{"compound": "rhombohedral Pu2ClF4", "space_group": "No. 166", "method": "r2SCAN+U", "first-neighbor distance r(Pu–F) [angstrom]": 2.41, "first-neighbor distance r(Cl–F) [angstrom]": 3.14}
{"compound": "monoclinic CsB3O5F2H2", "space_group": "No. 14", "method": "r2SCAN with spin–orbit coupling", "VB spin splitting [meV]": 0.00, "k-linear spin-splitting coefficient of the valence band [eV Å]": 0.00, "spin splitting Δ_CB [meV]": 0.00, "coefficient α of the linear-in-k spin splitting in the conduction band [eV Å]": 0.00}
{"compound": "Sr2ZnSnN", "space_group": "P21/m", "method": "r2SCAN+rVV10", "single-crystal elastic constant C11 [GPa]": 87.8, "single-crystal elastic constant C12 [GPa]": 31.8, "single-crystal elastic constant C13 [GPa]": 28.8, "single-crystal elastic constant C22 [GPa]": 87.7, "single-crystal elastic constant C23 [GPa]": 30.9, "single-crystal elastic constant C33 [GPa]": 75.5}
{"compound": "vacancy-ordered double perovskite HfCs2I6", "method": "r2SCAN+rVV10", "bulk modulus B_0 [GPa]": 14}